compound; space group; system; method; remark; result
rhombohedral BiNi2InO6; R3, No. 146; -; r2SCAN+U; -; "bismuth electric field gradient (Vzz) 8.96 ×10²¹ V/m²; asymmetry parameter η of the Bi EFG tensor 0.00; modulus of the bismuth nuclear quadrupole coupling e²Qq/h 91.5 MHz; highest zero-field quadrupole resonance frequency of the Bi nuclei 15.2 MHz; indium electric field gradient (Vzz) 6.68 ×10²¹ V/m²; asymmetry parameter η of the In EFG tensor 0.00"
orthorhombic Sr6Ga3O; Cmc21, No. 36; -; DFT (r2SCAN); -; "largest atomic magnetic moment 0.39 Bohr magnetons; saturation magnetization 0.00 T; modulus of the electron spin polarization P(EF) 0.00 %; magnetic energy difference ΔE = E_other − EFM (lowest-energy other order) -22 meV per magnetic atom"
monoclinic Hf4FeCoP2; Pm, No. 6; -; DFT (r2SCAN); -; 46 component of the elastic stiffness tensor in Voigt notation 11.6 GPa
monoclinic SrFe2O4; P21/m, No. 11; -; hybrid DFT (HSE06); -; calculated band-gap energy 2.9 eV
rhombohedral CuFe2S4; R3m, No. 160; -; DFT (r2SCAN); -; "largest atomic magnetic moment 1.79 Bohr magnetons; saturation magnetization 0.00 T; magnetic energy difference ΔE = E_other − EFM (lowest-energy other order) -12 meV per magnetic atom"
monoclinic Au2AsP2; C2/m, No. 12; -; DFT (r2SCAN); -; "onset of interband transitions 0.32 eV; total solar absorptance of an opaque surface 54 %; visible transmittance T_vis at a film thickness of 10 nm 24 %; hyperbolic window width 0.00 eV; average imaginary part of the interband relative permittivity (800–2500 nm) 6.6"
triclinic KEu(SO4)2; P-1, No. 2; -; DFT (r2SCAN); -; "energy separation between the spin-up and spin-down valence band maxima 0.05 eV; energy separation between the spin-up and spin-down conduction band minima 4.01 eV"
monoclinic ZnMnAs2O7; P21/c, No. 14; -; r2SCAN+U; -; "44 component of the elastic stiffness tensor in Voigt notation 55.7 GPa; 55 component of the elastic stiffness tensor in Voigt notation 39.5 GPa; 66 component of the elastic stiffness tensor in Voigt notation 37.5 GPa; 15 component of the elastic stiffness tensor in Voigt notation -0.3 GPa; 25 component of the elastic stiffness tensor in Voigt notation -13.1 GPa; 35 component of the elastic stiffness tensor in Voigt notation -14.1 GPa"
Nb14MoIr; P4/mmm; -; DFT (r2SCAN); -; "L* (CIELAB colour) 83; CIELAB a* 1; b* coordinate in CIELAB colour space 2; CIELAB chroma C* 2"
Y3Ni4Ge4; Immm; -; DFT (r2SCAN); -; "average net Bader charge per Y atom 1.74 e; average net Bader charge per Ni atom -0.58 e; average net Bader charge per Ge atom -0.73 e"
orthorhombic InPO4(001)/orthorhombic GeSe(100) stack; -; -; r2SCAN+rVV10 with HSE06 band edges; -; "Ev(InPO4) - Ev(GeSe) -2.60 eV; Ec(InPO4) - Ec(GeSe) 0.597 eV"
rhombohedral bismuth triselenide; -; at a temperature of 300 K; r2SCAN+rVV10; -; "median speed of heat-carrying phonons along the highest-κ direction 1.2 km/s; median relaxation time τ of the heat carriers in the direction of maximum thermal conductivity 20 ps"
rhombohedral B13C2(01-12) contact on tetragonal MgGeP2(100); -; -; r2SCAN+rVV10 with HSE06 band edges; this method failed a lab check: a barrier's change between two metals on one substrate; "electron injection barrier 1.48 eV; hole injection barrier 0.61 eV"
hexagonal Gd2O3; P-3m1; -; rigid-ion Morse (force field); -; lowest q = 0 optical phonon frequency ν_opt (minus sign if imaginary) 89.08 cm⁻¹
hexagonal BaCuSi; P63/mmc, No. 194; -; a learned potential, harmonic, on a structure that the potential relaxed and DFT didn't; -; "frequency of the softest zone-centre optic mode with a machine-learning interatomic potential (negative when imaginary) 64 cm⁻¹; highest Γ-point phonon frequency without LO-TO splitting (machine-learning potential) 261 cm⁻¹; lowest cell-doubling zone-boundary phonon frequency (MLIP, imaginary modes shown as negative) 39 cm⁻¹; imaginary soft-mode frequency from an ML potential (most negative value, 0 if none) 0 cm⁻¹; phonon ω_max (MLIP) 266 cm⁻¹; first moment of the normalised phonon DOS from a machine-learned potential 139 cm⁻¹"
TmSb; Fm-3m; electrons; r2SCAN+SOC; The undoped crystal's own electrons and holes change the coefficient by 10 μV/K or more up to 10²⁰ per cm³ at 300 K, up to 10²¹ at 600 K and up to 10²¹ at 900 K, and the second set's often at heavier doping and lower temperature too. Those values hang on the overlap, and on giving electrons and holes the same relaxation time. r2SCAN can close a real gap. In the DFT code and without spin-orbit coupling, HSE06 gives these bands no gap; "peak relaxation-time-normalized power factor at 300 K 1.4 ×10¹⁰ W/(m K² s); peak relaxation-time-normalized power factor at 600 K 5.4 ×10¹⁰ W/(m K² s); peak relaxation-time-normalized power factor at 900 K 12 ×10¹⁰ W/(m K² s)"